At the SevenNet-l3i5 (machine-learned potential) level, TiFe5Co3 (Imm2, #44) shows a cell volume V of 210.9 Å³ and a number of formula units Z of 2.
According to DFT-r2SCAN, PaRuSb (F-43m) has a cell volume V (Z = 4) of 280.2 Å³.
According to SevenNet-0 (machine-learned potential), Ca2Au (I4/mmm) has a cell volume V of 179.0 Å³ and a number of atoms in the cell of 6.
At the DFT-r2SCAN level, bcc Li shows a cell volume V of 42.05 Å³, a number of atoms in the cell of 2 and a volume per atom of 21.02 Å³.